Computed values

formula	symmetry	case	theory	result
Mn2RuAuSb2	P-4m2	+2% uniaxial strain along [110]	PBEsol	lattice constant a 4.322 Å; c-axis length 6.220 Å; mass per unit volume 9.313 g cm⁻³; mean nearest-neighbour (NN) spacing 2.624 Å; min. Sb–1NN distance 2.597 Å; largest Sb–ligand distance in the first coordination shell 3.291 Å
HfZrSi₄C₆	Cm	-1% biaxial strain in the (001) plane	HSE06	lattice constant a 5.510 Å; b lattice parameter 9.779 Å; c-axis length 5.636 Å; mass per unit volume 5.284 g cm⁻³; mean nearest-neighbour (NN) spacing 1.918 Å; min. Hf–1NN distance 2.111 Å